{"formula": "hexagonal AgCa₂Pd₃", "sg": "#194", "xc": "DFT-r2SCAN", "per-atom electron population of the occupied Pd(4d) states": 9.6, "centroid of the occupied Pd 4d PDOS (E_F = 0) [eV]": -2.68, "per-atom electron population of the occupied Ag(4d) states": 9.9, "centroid of the occupied Ag 4d PDOS (E_F = 0) [eV]": -5.09}
{"formula": "tetragonal CaFeGe", "sg": "#129", "xc": "DFT-r2SCAN", "maximum local moment m_max [Bohr magnetons]": 2.87, "saturation magnetization [T]": 0.00, "absolute value of the spin polarization at E_F [%]": 0.00, "FM stabilisation energy against the most favourable competing order [meV per magnetic atom]": -171.6}
{"formula": "orthorhombic CuErPbS₃", "sg": "#63", "xc": "DFT-r2SCAN", "heat of formation [eV per atom]": -1.31}
{"formula": "C6H4LiNO3", "sg": "C2/c", "xc": "r²SCAN+rVV10", "high-frequency edge of the phonon DOS [cm⁻¹]": 3223, "phonon band center [cm⁻¹]": 979, "Debye temp. (from avg. phonon frequency) [K]": 1877, "largest phonon DOS gap [cm⁻¹]": 1478, "zero-point energy correction [meV per atom]": 182.0, "constant-volume specific heat (Cv, 298 K) [J g⁻¹ K⁻¹]": 1.08}
{"formula": "amorphous Ge42Sb27Te31", "xc": "r²SCAN+rVV10", "remark": "a learned potential made the glass; its conductivities tend to be high", "κ_min (Cahill-Pohl, 300 K) [W/mK]": 0.33, "high-temperature limit of the Cahill-Pohl minimum thermal conductivity [W/mK]": 0.34, "longitudinal speed of sound [km/s]": 2.78, "shear wave velocity [km/s]": 1.54}
{"formula": "trigonal ordered W₀.₅Mo₀.₅Se₂", "sg": "#164", "case": "at 300 K", "xc": "r²SCAN+rVV10", "phonon thermal conductivity along the a axis [W/mK]": 52, "lattice contribution to the b-axis thermal conductivity [W/mK]": 52, "κ_L along c [W/mK]": 1.4}
{"formula": "triclinic BaF₇P", "sg": "#2", "case": "vacancy on the F sublattice, site 2i at 0.28 0.59 0.59, in the growth that favours it most", "xc": "r²SCAN with HSE06 band edges", "formation energy at the VBM for charge state +1 [eV]": -3.80, "formation energy at the VBM for charge state 0 [eV]": 1.77, "formation energy at the VBM for charge state -1 [eV]": 6.62}
{"formula": "rhombohedral BiCs₄Hg₄Sb₃Tl₄", "sg": "#160", "xc": "DFT-PBEsol", "theoretical E_g [eV]": 0.00}
{"formula": "monoclinic strontium tellurite (SrTeO₃)", "sg": "#14", "xc": "r²SCAN shifted to the HSE06 gap", "lowest photon energy with direct absorption coefficient α_dir ≥ 1 μm⁻¹ [eV]": 5.13, "theoretical onset–gap separation (E_onset − E_gap) [eV]": 0.14, "lowest photon energy with direct absorption coefficient α_dir ≥ 10 μm⁻¹ [eV]": 5.31, "absorption coefficient at 589 nm from direct transitions [per μm]": 0.00, "maximum theoretical PV efficiency for a 0.5-micrometer-thick absorber (direct absorption only) [%]": 0.0}
{"formula": "monoclinic InSSb", "sg": "#12", "xc": "r²SCAN+D3(BJ)", "hole effective mass (harmonic mean over directions) [mₑ]": 0.589, "Hill shear modulus [GPa]": 11.06, "E_VRH [GPa]": 27.73, "ν_VRH": 0.254}
{"formula": "cubic Ba₂MgO₆Se", "sg": "#225", "xc": "DFT-HSE06", "theoretical minimum direct energy gap [eV]": 2.887}
{"formula": "orthorhombic ordered Mg₀.₅Zn₀.₅S", "sg": "#33", "xc": "r²SCAN+rVV10, without spin-orbit coupling, averaged at 300 K, over all directions", "average effective mass of holes [mₑ]": 1.60}
{"formula": "orthorhombic Ag₁₄InMg", "sg": "#38", "xc": "DFT-r2SCAN", "N(E_F) [per eV per atom]": 0.32}
{"formula": "MgH12TeO9", "sg": "R3", "xc": "DFT-r2SCAN", "Hill shear modulus [GPa]": 14.17, "E_VRH [GPa]": 37.73, "elastic stiffness constant C11 [GPa]": 77.90, "elastic stiffness constant C12 [GPa]": 41.32, "elastic stiffness constant C13 [GPa]": 20.48}
{"formula": "CdGaON", "sg": "Pca21", "case": "N on O's site, in equilibrium with the phases into which the crystal would decompose", "xc": "r²SCAN with HSE06 band edges", "formation energy with the Fermi level at midgap [eV]": 1.91}
{"formula": "tetragonal Ag₂PdY", "sg": "#139", "xc": "DFT-r2SCAN", "yttrium 4d density of states at the Fermi energy per eV per yttrium atom": 0.45, "palladium 4d density of states at the Fermi energy per eV per palladium atom": 0.089, "silver 4d density of states at the Fermi energy per eV per silver atom": 0.046}
{"formula": "Pd₂B(010) on top of BaSi₂O₅(100)", "xc": "r²SCAN+rVV10", "remark": "this method failed a lab check: work of separation", "interface separation energy [J/m²]": 0.796}
{"formula": "tetragonal B₄Ru₄Yb", "sg": "#142", "xc": "DFT-r2SCAN", "absolute value of the nuclear quadrupole coupling constant of boron [MHz]": 0.425, "position of the highest-frequency peak in the boron NQR spectrum [MHz]": 0.236}
{"formula": "trigonal BiF₆HgRb", "sg": "#149", "xc": "DFT-PBEsol", "remark": "doubtful", "hole effective mass (harmonic mean over directions) [mₑ]": 5.241}
{"formula": "tetragonal yttrium oxybromide (YOBr)", "sg": "#129", "xc": "HSE06+D3", "electron effective mass [mₑ]": 0.67}
{"formula": "monoclinic TlVO₂(SO₄)·3H₂O", "sg": "#4", "case": "electrons", "xc": "HSE06 with spin–orbit coupling", "absolute Seebeck coefficient S(T = 300 K) at doping level N = 1e+18 cm⁻³ [uV/K]": -738, "absolute Seebeck coefficient S(T = 300 K) at doping level N = 1e+19 cm⁻³ [uV/K]": -540, "absolute Seebeck coefficient S(T = 300 K) at doping level N = 1e+20 cm⁻³ [uV/K]": -342, "absolute Seebeck coefficient S(T = 300 K) at doping level N = 1e+21 cm⁻³ [uV/K]": -150}
{"formula": "trigonal Ga₂Mg₂SSe₄", "sg": "#164", "xc": "r²SCAN+rVV10", "total magnetic moment per atom [μB per atom]": 0.00}
{"formula": "tetragonal HfPt₈", "sg": "#139", "xc": "DFT-r2SCAN", "asymmetry parameter of the electric field gradient at Hf": 0.00}
{"formula": "monoclinic Br₄OTlW", "sg": "#12", "xc": "rVV10", "softest optical mode frequency at q = 0 (negative if unstable) [cm⁻¹]": 34.43}